Within PBEsol, SrPt3Al2 (P6/mmm) is found to have a unit cell volume of 107.7 Å³ and a number of atoms in the cell of 6. Within BEEF-vdW, hcp Co is found to have a unit cell volume of 22.16 Å³ and a number of atoms in the cell of 2. Within r2SCAN+D3(BJ), Bi2O2ClBr (P4mm) is found to have a conventional cell volume of 118.5 Å³ and a number of formula units Z of 1. GaYSe3 (P3m1) was studied in MACE-MPA-0+D3(BJ) (machine-learned potential), where its volume of the unit cell equals 133.0 Å³ and its number of atoms in the cell equals 5.